Crystal; Space group; Theory; Mean specific surface energy of the Wulff polyhedron [J/m²]; Area fraction of the dominant facet family in the Wulff shape [%]; Flatness of the minimum-surface-energy crystal shape; Elongation of the Wulff shape; Sphericity of the equilibrium crystal shape; Formation energy E_f of 5 nm NPs [eV per atom]
Ge17Se2; R-3m; r²SCAN+rVV10; 0.42; 74; 5.17; 1; 0.61; 0.100
V5O9; P-1; r2SCAN; 0.75; 21; 1.14; 1.18; 0.89; -2.486